With r2SCAN+D4, we obtain for BeCd4S5 [I-4, no. 82] a volume of the conventional unit cell (20 atoms) of 447.8 Å³. Calculations on Ru2Ir3Zn [P4/mmm, no. 123] with r²SCAN yield a volume of the conventional unit cell of 83.22 Å³, a number of formula units Z of 1 and a volume per atom of 13.87 Å³. Calculations on Mg6CoO8 [Fm-3m, no. 225] with r2SCAN+U yield a volume of the conventional unit cell of 579.6 Å³ and a number of atoms in the cell of 60. With GGA-PBEsol, we obtain for Ba2Sr6Au [Fm-3m] a volume of the conventional unit cell (36 atoms) of 1805 Å³ and a volume per atom of 50.15 Å³. With r²SCAN, we obtain for Nb2Sn [I4/mmm, no. 139] a volume of the conventional unit cell (Z = 2) of 114.8 Å³. Calculations on scheelite-type strontium molybdate(VI) [I41/a, no. 88] with r2SCAN+rVV10 yield a volume of the conventional unit cell (Z = 4) of 344.9 Å³ and a volume per atom of 14.37 Å³. Calculations on Ta2Si3C4Ge [I-4m2, no. 119] with TM yield a volume of the conventional unit cell of 268.6 Å³ and a number of formula units Z of 2. With GGA-PBEsol, we obtain for BaZnBiH [P3m1, no. 156] a volume of the conventional unit cell of 94.36 Å³ and a number of atoms in the cell of 4. Calculations on Hf3Mg2 [R-3m, no. 166] with vdW-DF-C09 yield a volume of the conventional unit cell (hexagonal axes, 15 atoms) of 313.7 Å³. Calculations on AcBC2N2 [R-3m, no. 166] with r²SCAN yield a volume of the conventional unit cell (hexagonal axes, Z = 3) of 241.2 Å³. Calculations on TiNiCu2 [F-43m] with r²SCAN yield a volume of the conventional unit cell (Z = 4) of 196.3 Å³. With DFT-LDA, we obtain for AlInGa2S6 [R3, no. 146] a volume of the conventional unit cell (hexagonal axes) of 549.5 Å³ and a number of formula units Z of 3. With PET-OMat-S (machine-learned potential), we obtain for SrSc2NbO6 [R32, no. 155] a volume of the conventional unit cell (hexagonal axes) of 396.1 Å³ and a number of atoms in the cell of 30. With GGA-PBEsol, we obtain for Pd2NiGe4 [R-3m, no. 166] a volume of the conventional unit cell (hexagonal axes, Z = 3) of 340.0 Å³ and a volume per atom of 16.19 Å³. With HSEsol, we obtain for Ag2Ge3 [P63/mmc, no. 194] (remark: doubtful: it relaxed to a cell whose proportions differ from the given one's by over 8%) a volume of the conventional unit cell of 195.0 Å³, a number of formula units Z of 2 and a volume per atom of 19.50 Å³. Calculations on Cu6MoO8 [Pm-3, no. 200] with r2SCAN+U yield a volume of the conventional unit cell of 160.8 Å³, a number of atoms in the cell of 15 and a volume per atom of 10.72 Å³.